DFT results

Formula	Space group	System	Functional	Result
valentinite (antimony trioxide)	-	point defect $\mathrm{Cl_{O}}$, site 8e at 0.15 0.06 0.86, in the growth that favours it most	r²SCAN with HSE06 band edges	formation energy with Fermi level at valence band top (charge +1) -0.47 eV; formation energy with Fermi level at valence band top (charge -1) 4.42 eV
orthorhombic MgZrO$_3$ (magnesium zirconate)	Imma	-	PBEsol	lowest optical phonon at the zone centre (negative if imaginary) -51.67 cm⁻¹
hexagonal RuHf$_6$Si$_2$	P-62m	99Ru Mössbauer spectrum	r2SCAN	isomer shift against Ru metal (Ru) 0.30 mm/s; quadrupole coupling (Ru) 1.30 mm/s; field gradient Vzz (Ru) 16.8 ×10²¹ V/m²; field gradient's asymmetry (Ru) 0.00
orthorhombic NaHCl$_2$	Pnnm	+1.5% uniaxial strain along [010]	G0W0+BSE	binding energy of the lowest direct exciton 0.984 eV; energy of the lowest bright exciton 7.314 eV; refractive index at 589 nm with excitons 1.646